Calculated properties

| Crystal | Space group | Method | Remark | Result | experiment |
|---|---|---|---|---|---|
| triclinic WSe6AtCl6 | No. 2 | r2SCAN+rVV10 | - | energy above hull (E_hull) 3 meV atom⁻¹; mass density 4.61 g/cc; formation energy per atom including spin-orbit coupling -0.562 eV/atom | - |
| monoclinic SrErF5 | No. 15 | DFT-r2SCAN | 4f levels left out | energy above hull (E_hull) 12 meV atom⁻¹; mass density 6.25 g/cc | - |
| CuFeI2Cl2 | C2 | r2SCAN+U+rVV10 | - | energy above hull (E_hull) 135 meV atom⁻¹; mass density 4.06 g/cc; formation energy per atom including spin-orbit coupling -0.552 eV/atom | - |
| monoclinic zinc monoantimonide | No. 14 | r2SCAN+rVV10 | - | energy above hull (E_hull) 6 meV atom⁻¹; atomisation energy per atom 2.29 eV/atom; mass density 6.18 g/cc; formation energy per atom including spin-orbit coupling -0.048 eV/atom | ZnSb (Pbca): density 6.383 g/cm³; ZnSb (rhombic, Pbca): formation enthalpy -19 kJ/mol (298 K) |